First-principles data

KCu4AsS4 [P21], Mg on Cu's site, site 2a at 0.42 0.12 0.87 | r2SCAN with HSE06 band edges | unpaired-spin count for q = +1: 0.00 | unpaired-spin count for q = 0: 1 | unpaired-spin count for q = -1: 0.00
thortveitite (scandium disilicate) [C2/m, no. 12], Si vacancy | r2SCAN with HSE06 band edges (remark: further charges may be stable) | unpaired-spin count for q = +1: 1 | unpaired-spin count for q = 0: 0.00 | unpaired-spin count for q = -2: 0.00 | unpaired-spin count for q = -4: 0.00